Task: estimate the r²SCAN+rVV10 result for Tl2BaO2 (R-3m).
Answer: nearest neighbours (Tl–O) 2.61 Å and nearest neighbours (Ba–O) 2.67 Å

Task: estimate the r²SCAN result for La2Mg12Pt7 (P-6).
Answer: nearest neighbours (Mg–Pt) 2.60 Å and nearest neighbours (La–Pt) 3.19 Å

Task: estimate the r²SCAN result for Rb2KAsF6 (Fm-3m).
Answer: nearest neighbours (As–F) 2.05 Å, nearest neighbours (K–F) 2.49 Å and nearest neighbours (Rb–F) 3.22 Å

Q: What does r²SCAN give for Li4Pu3SbS8 (R-3m)?
A: The nearest neighbours (Li–S) is 2.75 Å, the nearest neighbours (Sb–S) is 2.76 Å and the nearest neighbours (Pu–S) is 2.78 Å.

Q: What does r²SCAN give for Ni4IrPt3 (C2/m)?
A: The nearest neighbours (Ni–Pt) is 2.59 Å and the nearest neighbours (Ni–Ir) is 2.60 Å.

Task: estimate the r²SCAN result for KPd2F5 (Pnma).
Answer: nearest neighbours (Pd–F) 1.97 Å and nearest neighbours (K–F) 2.72 Å

Task: estimate the r²SCAN result for Sr2AlPaO6 (P2_1/c).
Answer: nearest neighbours (Al–O) 1.93 Å, nearest neighbours (Pa–O) 2.17 Å and nearest neighbours (Sr–O) 2.57 Å

Task: estimate the r²SCAN result for Sr2EuTaO6 (R-3).
Answer: nearest neighbours (Ta–O) 2.00 Å, nearest neighbours (Eu–O) 2.29 Å and nearest neighbours (Sr–O) 2.50 Å